CeCo3B2 (P6/mmm, No. 191) by r2SCAN => bulk elastic modulus 203 GPa
Y2Ru5Ga9 (I4/mmm) by r2SCAN => real relative permittivity (n² − k²) at 633 nm 7.6, imaginary part of the dielectric function at 633 nm 22
Fm-3m ZrO2(111) covered by Fm-3m LiI(100) by r²SCAN+rVV10 with HSE06 band edges => valence band discontinuity ΔE_v (positive if higher in LiI) 2.43 eV, conduction band discontinuity ΔE_c (positive if higher in LiI) 2.40 eV
Li3Nb4VO12 (P1, No. 1) by HSE06 => highest V on-site moment magnitude within atom-centered spheres 2.02 μ_B, highest Nb on-site moment magnitude within atom-centered spheres 0.15 μ_B